[PBEsol] tetragonal CrV2Ti in P4/mmm: conventional cell volume = 53.17 Å³, number of formula units Z = 1, volume per atom = 13.29 Å³
[HSE06] tetragonal AlCs2Cl5 in P4/mmm: unit cell volume (8 atoms) = 275.6 Å³
[PET-OMAD-S (machine-learned potential)] h-scandium mononitride: cell volume V (Z = 2) = 52.56 Å³
[r2SCAN] tetragonal La2AsS in P4/mmm: volume of the unit cell = 110.5 Å³, number of formula units Z = 1
[r2SCAN] monoclinic Pd2LaF8 in C2/m: conventional cell volume (Z = 2) = 327.4 Å³
[r2SCAN] tetragonal TiAmLiO4 in P4/nmm: volume of the conventional unit cell = 166.3 Å³, number of formula units Z = 2
[r²SCAN+rVV10] monoclinic Au4YP2F in C2/m: unit cell volume = 632.3 Å³, number of atoms in the cell = 32
[PBEsol] Ag4AuSnBi2 in P-4m2: volume of the conventional unit cell = 167.1 Å³, number of formula units Z = 1
[MACE-MPA-0 (machine-learned potential)] orthorhombic NbAlPb2O6 in Pmm2: unit cell volume = 130.1 Å³, number of formula units Z = 1
[SOGGA11] tetragonal InAlN2 in P-4m2: cell volume = 51.18 Å³, number of formula units Z = 1, volume per atom = 12.80 Å³
[r2SCAN] monoclinic Ca2B2O5 (dicalcium diborate) in P2_1/c: volume of the unit cell (Z = 4) = 438.5 Å³
[r2SCAN] hexagonal BiTl3F6 in P-6: unit cell volume (Z = 1) = 193.1 Å³, volume per atom = 19.31 Å³
[PBEsol] tetragonal VCaBaO4 in I4mm: conventional cell volume = 184.4 Å³, number of atoms in the cell = 14
[PET-OMat-S (machine-learned potential)] HgZn4S4Te in Imm2: conventional cell volume = 461.8 Å³, number of formula units Z = 2
[r2SCAN] alpha-lanthanum(III) sulfide: volume of the conventional unit cell = 505.4 Å³, number of formula units Z = 4
[r²SCAN+U] cubic LaCs2Cl6 in Fm-3m: volume of the conventional unit cell (Z = 4) = 1243 Å³